Au2InSnBiSb (P-4m2)
functional: HSE06
unit cell volume (Z = 1): 156.4 Å³

tin(II) oxide (SnO) (Pmn21)
functional: CHGNet 0.3.0+D3(BJ) (machine-learned potential)
unit cell volume: 74.71 Å³
number of formula units Z: 2

1T-chromium ditelluride (P-3m1)
functional: revPBE
unit cell volume: 118.0 Å³
number of formula units Z: 1

Sr3AsBr3 (Pm-3m)
functional: PET-OMat-S (machine-learned potential)
unit cell volume: 249.4 Å³
number of formula units Z: 1

InNaO (P4/mmm)
functional: r²SCAN
unit cell volume (Z = 1): 49.61 Å³

LaSCl (Pnma)
functional: PBEsol
unit cell volume: 274.5 Å³
number of formula units Z: 4

zinc monosulfide (ZnS) (P63mc)
functional: PET-MAD-S 1.6 (machine-learned potential)
unit cell volume (Z = 14): 548.2 Å³

ZrCuGaAl (Pmmm)
functional: PBEsol
unit cell volume: 63.11 Å³
number of formula units Z: 1

MgCdS2 (P3m1)
functional: SevenNet-l3i5 (machine-learned potential)
unit cell volume: 98.61 Å³
number of formula units Z: 1

Y3Ag2Al (P4/mmm)
functional: HSE06
unit cell volume: 143.9 Å³
number of formula units Z: 1
volume per atom: 23.98 Å³

Zr8Se3S (Imm2)
functional: r²SCAN
unit cell volume: 517.6 Å³
number of formula units Z: 2

Pd13Ge2 (C2/m)
functional: r²SCAN
unit cell volume: 444.0 Å³
number of atoms in the cell: 30

TiVO4 (Cmmm)
functional: r²SCAN
unit cell volume (Z = 2): 121.2 Å³

LiAg2SbS4 (Pmn21)
functional: r²SCAN
unit cell volume (Z = 2): 376.3 Å³

AuNi7 (Fm-3m)
functional: r²SCAN
unit cell volume: 369.0 Å³
number of formula units Z: 4

Ba3SnO5 (I4cm)
functional: r²SCAN+rVV10
unit cell volume (Z = 4): 658.8 Å³

NiAgBi2 (P-3m1)
functional: PBEsol
unit cell volume (Z = 1): 87.59 Å³
volume per atom: 21.90 Å³

LuZnSn (P63mc)
functional: r²SCAN
unit cell volume: 127.0 Å³
number of formula units Z: 2
volume per atom: 21.16 Å³

Gd2Ta2O7Cl2 (C2/m)
functional: r²SCAN
unit cell volume (Z = 2): 371.8 Å³

YNiAl5 (P4/mmm)
functional: r²SCAN
unit cell volume (Z = 1): 120.1 Å³

BeCo2Al6O12 (P-3m1)
functional: r²SCAN+U
unit cell volume: 382.6 Å³
number of formula units Z: 2

Sc4P2SeS (C2/c)
functional: PBEsol
unit cell volume: 584.1 Å³
number of formula units Z: 4

Hg2GaAlO4 (P-3m1)
functional: MACE-MPA-0 (machine-learned potential)
unit cell volume (8 atoms): 105.8 Å³
volume per atom: 13.23 Å³

Zr2MnB4 (Immm)
functional: r²SCAN
unit cell volume: 157.8 Å³
number of atoms in the cell: 14

CdHg3Te4 (P-43m)
functional: revTPSS
unit cell volume: 284.2 Å³
number of formula units Z: 1

Ti4Bi3Sb (R3)
functional: HSE12s
unit cell volume (hexagonal axes, 24 atoms): 494.3 Å³

BST 50/50 (BaSrTi2O6) (P4mm)
functional: MACE-MPA-0 (machine-learned potential)
unit cell volume: 128.5 Å³
number of atoms in the cell: 10

ordered Na0.75Rb0.25F (Pm-3m)
functional: PBE+D3
unit cell volume: 131.7 Å³
number of atoms in the cell: 8
volume per atom: 16.47 Å³

Ga2Te5 (C2/m)
functional: r²SCAN+rVV10
unit cell volume: 450.8 Å³
number of atoms in the cell: 14

CuHf2O5 (P21)
functional: r²SCAN
unit cell volume: 360.3 Å³
number of atoms in the cell: 32

Zr2NbN3 (Immm)
functional: PBE
unit cell volume: 140.1 Å³
number of atoms in the cell: 12
volume per atom: 11.67 Å³

CuCo2GaTe4 (I-42m)
functional: PBEsol
remark: not the ground state; doubtful
unit cell volume (16 atoms): 385.6 Å³